First-principles data

Calculations on LiCaI3 in P21/m with r2SCAN+rVV10 yield a modulus of elasticity in shear of 5.5 GPa, an E-modulus of 14.4 GPa, a Poisson's ratio of 0.30, a ρ of 3.84 g/cm^3, a bulk modulus B of 10.2 GPa and a universal elastic anisotropy (AU) of 3.6. Calculations on triclinic C₁₂H₁₂BN₈O₄PbRe in P1̄ with r2SCAN+rVV10 yield a modulus of elasticity in shear of 7.6 GPa, an E-modulus of 19.6 GPa, a Poisson's ratio of 0.29, a ρ of 2.88 g/cm^3, a bulk modulus B of 14.7 GPa and a universal elastic anisotropy (AU) of 1.1.